First-principles data

We ran GFN1-xTB (tight binding) on W2SSe3 [P3m1] and found that its unit cell volume is 109.9 Å³, its number of formula units Z is 1 and its volume per atom is 18.32 Å³. We ran PET-OMat-S (machine-learned potential) on In1 Mo1 Ni6 [P4/mmm] and found that its unit cell volume (Z = 1) is 99.18 Å³. We ran r2SCAN on Ag1 Al6 Rh1 Ru2 [Amm2] and found that its unit-cell volume is 281.8 Å³ and its number of formula units Z is 2. When Ir1 Ru1 [Pmma] is calculated with PET-OMAD-S (machine-learned potential), the unit cell volume (4 atoms) is 54.64 Å³ and the volume per atom is 13.66 Å³. When Cd1 Cl2 [R-3m] is calculated with PBE+D3(BJ), the unit cell volume (hexagonal axes, Z = 3) is 226.4 Å³ and the volume per atom is 25.15 Å³. When Ni4SnSiO8 [F-43m] is calculated with r2SCAN+rVV10, the volume of the unit cell (56 atoms) is 567.0 Å³. We ran MACE-MPA-0 (machine-learned potential) on Br6 Li2 Rb1 Sb1 [R-3] and found that its cell volume (hexagonal axes, 30 atoms) is 1087 Å³ and its volume per atom is 36.24 Å³. We ran r2SCAN on ScZr8Cd [P21/m] and found that its unit cell volume is 462.4 Å³ and its number of atoms in the cell is 20.